| Formula | Space group | Method | Remark | Result |
|---|---|---|---|---|
| Be4TeS7 | F-43m | MACE-MPA-0 (machine-learned potential) | - | cell volume V 968.1 Å³; number of formula units Z 4 |
| LiIn₁₁(PF₆)₁₂ | P3̄m1 | r²SCAN | - | cell volume V (Z = 1) 1420 Å³; volume per atom 14.79 Å³ |
| Sb₇O₆F₉ | Aem2 | r2SCAN+rVV10 | - | cell volume V (Z = 4) 1433 Å³; volume per atom 16.28 Å³ |
| Mg₃Ca | I4/mmm | r2SCAN+SOC | - | cell volume V (16 atoms) 430.9 Å³; volume per atom 26.93 Å³ |
| Pb₂TeSe₆ | P3̄1m | BEEF-vdW | - | cell volume V 250.2 Å³; number of atoms in the cell 9; volume per atom 27.80 Å³ |
| Pb5MgTe3Se3 | P4/mmm | GGA-PBEsol | - | cell volume V 360.1 Å³; number of formula units Z 1 |
| Lu₄C₂SSe | P6̄m2 | HSE | - | cell volume V 146.0 Å³; number of atoms in the cell 8 |
| Hf₂ZrCrN₄ | Pmmm | HISS | - | cell volume V 88.99 Å³; number of atoms in the cell 8; volume per atom 11.12 Å³ |
| V₂PdCu | P4/mmm | r²SCAN | - | cell volume V (Z = 1) 52.36 Å³; volume per atom 13.09 Å³ |
| VBrCl | P3m1 | HSE06+D3(BJ) | not the ground state | cell volume V 68.11 Å³; number of atoms in the cell 3; volume per atom 22.70 Å³ |
| NaSrBiO₃ | P3₁ | r2SCAN+rVV10 | - | cell volume V 287.3 Å³; number of formula units Z 3 |
| Na₄Pt₆Ga₇ | Im3̄m | r²SCAN | - | cell volume V 591.6 Å³; number of atoms in the cell 34; volume per atom 17.40 Å³ |